Simulation summary

Compound & Symmetry & System & Method & Result & measured \\
\hline
CdAlCl4 & P-1 & - & r2SCAN+rVV10 & mass density 2.92 g/cc; decomposition energy ΔEd (compound minus competing phases) 12 meV atom⁻¹; E_coh 3.30 eV atom⁻¹ & - \\
CH3I & Pnma & - & r2SCAN+D4 & mass density 3.02 g/cc; decomposition energy ΔEd (compound minus competing phases) 84 meV atom⁻¹ & - \\
CsMg2Au2 & I4/mmm & - & PBE & mass density 6.07 g/cc; decomposition energy ΔEd (compound minus competing phases) 165 meV atom⁻¹; E_coh 2.28 eV atom⁻¹; electronic DOS g(EF) 0.39 per eV per atom & - \\
La2I & P-3m1 & - & r2SCAN & mass density 5.90 g/cc; decomposition energy ΔEd (compound minus competing phases) 79 meV atom⁻¹; E_coh 3.80 eV atom⁻¹; electronic DOS g(EF) 0.96 per eV per atom & - \\
NbMn2Ge2 & I4/mmm & - & r2SCAN & mass density 7.70 g/cc; decomposition energy ΔEd (compound minus competing phases) 205 meV atom⁻¹; E_coh 4.24 eV atom⁻¹; electronic DOS g(EF) 0.58 per eV per atom & - \\
Hg7O6Cl2 & P-1 & - & r2SCAN+rVV10 & mass density 9.57 g/cc; decomposition energy ΔEd (compound minus competing phases) 34 meV atom⁻¹; E_coh 2.17 eV atom⁻¹ & - \\
KTaO3 & Pm-3m & -2.4% (001) biaxial strain & r2SCAN & mass density 7.256 g/cc; average nearest-neighbor distance 2.125 Å; shortest Ta–neighbor distance in the first coordination shell 1.950 Å; maximum distance from Ta to its first-shell neighbors 2.016 Å; relative change in the (001) interplanar spacing 0.922 % & unstrained KTaO3 (perovskite type, Pm-3m): density 7.013 g/cm³ (X-ray cell volume) \\
MnNi2Al3 & P-3m1 & - & r2SCAN & mass density 5.55 g/cc; decomposition energy ΔEd (compound minus competing phases) 59 meV atom⁻¹; E_coh 4.38 eV atom⁻¹; electronic DOS g(EF) 0.34 per eV per atom & - \\
Na2Ca4Te2Se3 & P-3m1 & - & r2SCAN+rVV10 & mass density 3.79 g/cc; decomposition energy ΔEd (compound minus competing phases) 84 meV atom⁻¹; E_coh 4.05 eV atom⁻¹ & - \\
Pr7Ir2Sb2P4 & P-3m1 & - & r2SCAN & mass density 7.03 g/cc & - \\
LaLuSe3 & Cmcm & - & r2SCAN+rVV10 & mass density 6.94 g/cc; E_coh 5.63 eV atom⁻¹ & - \\
RbPd4B2 & Cmmm & - & r2SCAN+rVV10 & mass density 6.97 g/cc; E_coh 4.50 eV atom⁻¹; electronic DOS g(EF) 0.439 per eV per atom & - \\
GdHg6In & P63/mmc & - & r2SCAN & mass density 12.20 g/cc; decomposition energy ΔEd (compound minus competing phases) 63 meV atom⁻¹; E_coh 1.31 eV atom⁻¹; electronic DOS g(EF) 0.58 per eV per atom & - \\
VMn2H6 & Immm & - & r2SCAN & mass density 4.45 g/cc; decomposition energy ΔEd (compound minus competing phases) 0 meV atom⁻¹; E_coh 2.92 eV atom⁻¹; electronic DOS g(EF) 0.15 per eV per atom & - \\
LiNi4ZnGe2 & R-3m & - & r2SCAN & mass density 8.16 g/cc; E_coh 3.95 eV atom⁻¹; electronic DOS g(EF) 0.48 per eV per atom & - \\
NaPbF3 & R3c & - & r2SCAN & mass density 6.04 g/cc; decomposition energy ΔEd (compound minus competing phases) 19 meV atom⁻¹; E_coh 4.00 eV atom⁻¹ & - \\
RbAuBr2Cl & C2/m & - & r2SCAN+rVV10 & mass density 5.13 g/cc; decomposition energy ΔEd (compound minus competing phases) -6 meV atom⁻¹; E_coh 2.85 eV atom⁻¹ & - \\
CsCd4AsS3 & P3m1 & - & r2SCAN+rVV10 & mass density 5.10 g/cc; decomposition energy ΔEd (compound minus competing phases) 44 meV atom⁻¹; E_coh 2.75 eV atom⁻¹ & - \\
CsNi2Te2 & I4/mmm & - & PBE & mass density 6.14 g/cc; E_coh 3.40 eV atom⁻¹; electronic DOS g(EF) 1.25 per eV per atom & - \\
Rh6Be2Al5 & R-3m & - & r2SCAN & mass density 7.74 g/cc; E_coh 5.39 eV atom⁻¹; electronic DOS g(EF) 0.30 per eV per atom & - \\
PtZn & Pm-3m & - & PBE & mass density 14.83 g/cc; E_coh 3.83 eV atom⁻¹; electronic DOS g(EF) 0.50 per eV per atom & - \\
OsTe2 & Pnnm & - & r2SCAN+rVV10 & mass density 10.73 g/cc; decomposition energy ΔEd (compound minus competing phases) -153 meV atom⁻¹; E_coh 4.69 eV atom⁻¹ & - \\
ThVB4 & Cmmm & - & r2SCAN+rVV10 & mass density 8.23 g/cc; decomposition energy ΔEd (compound minus competing phases) -2 meV atom⁻¹; E_coh 6.81 eV atom⁻¹; electronic DOS g(EF) 0.09 per eV per atom & - \\
La2TeI2 & R-3m & - & optB86b-vdW & mass density 5.74 g/cc; electronic DOS g(EF) 0.55 per eV per atom & - \\